{"formula": "AlTlBi2", "sg": "I-42d", "xc": "PBEsol", "atomic volume [Å³ per atom]": 35.9}
{"formula": "La2MgGa", "sg": "Cmcm", "xc": "r2SCAN", "electric field gradient Vzz at La [×10²¹ V/m²]": -12.4, "lanthanum electric field gradient (EFG) asymmetry parameter": 0.58, "magnitude of the La quadrupole coupling constant [MHz]": 61.6, "frequency of the uppermost La NQR line [MHz]": 12.7, "electric field gradient Vzz at Mg [×10²¹ V/m²]": -0.58, "magnesium electric field gradient (EFG) asymmetry parameter": 0.10}
{"formula": "SrCaRhGa", "sg": "R3m", "xc": "r2SCAN+rVV10", "layer exfoliation energy [meV Å⁻²]": 44.6, "layer exfoliation energy (ΔE_exf) [meV atom⁻¹]": 174, "N(EF) of the monolayer [per eV per atom]": 0.60, "vacuum level difference between the two sides of the monolayer [eV]": 0.31, "layer height h from lowest to highest nucleus [Å]": 3.80}
{"formula": "dicalcium cuprate", "sg": "Immm", "case": "Ca 2p3/2 core electrons", "xc": "HSE06", "binding energy EB (E_VBM = 0) [eV]": 343.32}
{"formula": "Cs2MnSnTe4", "sg": "Fddd", "case": "(010) slab, terminated by 2 Te over Cs2MnSn, from the bulk band edges", "xc": "HSE06", "surface electron affinity [eV]": 3.76}
{"formula": "calcium magnesium metasilicate", "sg": "C2/c", "case": "magnesium vacancy (VMg)", "xc": "r2SCAN with HSE06 band edges", "N_unpaired (q = -1)": 1, "N_unpaired (q = -2)": 0.00}
{"formula": "CaAuGa6", "sg": "P4/mmm", "case": "(001) in-plane biaxial strain of -3%", "xc": "r2SCAN", "strain-induced change in total energy [meV atom⁻¹]": 1.233, "half-trace of the in-plane stress tensor (compression negative) [GPa]": -0.857}
{"formula": "Mg2ZnN2", "sg": "I4/mmm", "case": "zinc vacancy (VZn), atomic chemical potentials pinned by the products of host decomposition", "xc": "r2SCAN with HSE06 band edges", "remark": "further charges may be stable", "formation energy with the Fermi level at midgap [eV]": 1.67}
{"formula": "iridium triarsenide", "sg": "Im-3", "case": "substitutional tin impurity at the arsenic site (SnAs), in the growth limit that most favours this defect", "xc": "r2SCAN with HSE06 band edges", "formation energy at the VBM for charge state 0 [eV]": 0.31, "formation energy at the VBM for charge state -1 [eV]": 0.31}
{"formula": "C10H4I2O3", "sg": "P-1", "xc": "r2SCAN+rVV10", "bulk modulus B [GPa]": 14}
{"formula": "Cr3Fe2Si2", "sg": "R3m", "xc": "r2SCAN+SOC", "spin magnetisation [T]": 0.35}
{"formula": "SnPb3STe3", "sg": "Pmm2", "xc": "r2SCAN", "bulk modulus B [GPa]": 33}
{"formula": "KCuAlF6", "sg": "Pnma", "xc": "r2SCAN and HSE06", "frequency of the strongest IR mode [cm^-1]": 597, "integrated intensity of the strongest infrared absorption band [km/mol]": 365, "ΣI_IR [km/mol]": 2365, "highest longitudinal-optic (LO) polar mode frequency [cm^-1]": 715}
{"formula": "C6H6OS4", "sg": "Cc", "xc": "r2SCAN+rVV10", "VB1–VB2 splitting [eV]": 0.00}
{"formula": "SrZrIr2Al", "sg": "I-4m2", "xc": "r2SCAN", "ΔHf [eV atom⁻¹]": -0.78}
{"formula": "a-Sn13.2In9.7Si7.9Ga5O64.2", "xc": "r2SCAN+rVV10", "remark": "a learned potential made the glass", "density [g/cm3]": 5.55}
{"formula": "aragonite calcium carbonate", "case": "substitutional sulfur impurity at the oxygen site (SO), 4c position, (x, y, z) = (0.1, 0.25, 0.58)", "xc": "r2SCAN with HSE06 band edges", "remark": "further charges may be stable", "N_unpaired (q = +2)": 0.00, "N_unpaired (q = +1)": 1, "N_unpaired (q = 0)": 0.00}
{"formula": "TeSe2", "sg": "P21", "xc": "r2SCAN+SOC", "remark": "The undoped crystal's own electrons and holes change the coefficient by 10 μV/K or more up to 10¹⁸ per cm³ at 900 K, and the second set's often at heavier doping and lower temperature too. Those values hang on the gap, and on giving electrons and holes the same relaxation time. r2SCAN usually makes a gap too narrow. HSE06 gives these bands a gap of 1.25 eV", "intrinsic thermopower along the most conductive direction at 600 K [μV K⁻¹]": 299, "intrinsic thermopower along the most conductive direction at 900 K [μV K⁻¹]": 220, "intrinsic Seebeck coefficient along the second most conductive axis at 900 K [μV K⁻¹]": 51, "undoped Seebeck coefficient along the third-best conducting direction at 600 K [μV K⁻¹]": 267, "undoped Seebeck coefficient along the third-best conducting direction at 900 K [μV K⁻¹]": 195}
{"formula": "La3Ag3Ga", "sg": "C2/m", "xc": "r2SCAN", "net magnetization [μ_B/atom]": 0.06}
{"formula": "Sc5SiS4", "sg": "I4/m", "xc": "r2SCAN+rVV10", "atomic volume [Å³ per atom]": 18.1}
{"formula": "shandite-type Pd3Pb2S2", "xc": "r2SCAN", "remark": "metallic, and in good metals electrons carry most of the heat", "K/μ": 2.90, "vl [km/s]": 3.28, "vt [km/s]": 1.59, "average sound speed v_avg [km/s]": 1.79, "θ_Debye [K]": 194, "κ_min [W/m-K]": 0.48}
{"formula": "Mg8Ir2Bi", "sg": "Cm", "xc": "r2SCAN", "atomic volume [Å³ per atom]": 19.8}
{"formula": "PbGdCuSe3", "sg": "Cmcm", "xc": "r2SCAN+rVV10", "electron density-of-states effective mass [m₀]": 3.9, "effective density of states in the conduction band at 300 K [cm⁻³]": 2e+20, "separation between the lowest conduction band and the next one of the same spin [eV]": 0.04, "hole eff. mass [m₀]": 1.4, "hole density-of-states effective mass [m₀]": 3.0, "effective valence band density of states (300 K) [cm⁻³]": 1.3e+20}
{"formula": "Pb2Bi2Se2S3", "sg": "P-3m1", "xc": "r2SCAN+rVV10", "average electron effective mass [m₀]": 0.22}
{"formula": "SrAgSn3", "sg": "I4mm", "xc": "PBEsol", "intrinsic resistivity at 300 K [micro-ohm cm]": 29.4}
{"formula": "PoSe2", "sg": "Pbca", "xc": "HSE06+D3", "net magnetization [μ_B/atom]": 0.00}
{"formula": "Cs2AcPuS4", "sg": "P2/m", "xc": "r2SCAN+rVV10", "ΔE_hull [meV atom⁻¹]": 14, "atomization energy per atom [eV atom⁻¹]": 4.73, "density [g/cm3]": 5.53, "E_form (SOC) [eV atom⁻¹]": -2.047}
{"formula": "a-Sn20.8In15.1O64.2", "xc": "r2SCAN+rVV10", "remark": "a learned potential made the glass; this method failed its lab check; its conductivities tend to be low", "vibrational thermal conductivity at 600 K in the Allen–Feldman model [W/m-K]": 0.889}
{"formula": "Ag2GeTeS2", "sg": "Imm2", "case": "sulfur-on-tellurium antisite defect (STe), in the growth limit that most favours this defect", "xc": "r2SCAN+rVV10 with HSE06 band edges", "formation energy with the Fermi level at midgap [eV]": 0.20}
{"formula": "MgHf4Zr5", "sg": "P4/mmm", "xc": "r2SCAN", "Bader volume averaged over Mg sites [Å³]": 11.9, "Bader volume averaged over Hf sites [Å³]": 24.3, "Bader volume averaged over Zr sites [Å³]": 24.1}
{"formula": "SbSeS5", "sg": "P1", "case": "free carriers (electrons)", "xc": "r2SCAN+SOC", "Seebeck coefficient at 900 K and a carrier concentration of 1e+18 cm⁻³ [μV K⁻¹]": -663, "Seebeck coefficient at 900 K and a carrier concentration of 1e+19 cm⁻³ [μV K⁻¹]": -465, "Seebeck coefficient at 900 K and a carrier concentration of 1e+20 cm⁻³ [μV K⁻¹]": -267, "Seebeck coefficient at 900 K and a carrier concentration of 1e+21 cm⁻³ [μV K⁻¹]": -74}
{"formula": "Mg14InAl", "sg": "P4/mmm", "xc": "r2SCAN", "CIE L*": 96, "CIELAB red-green coordinate a*": 0.00, "color parameter b*": 0.00, "C*ab": 0.00}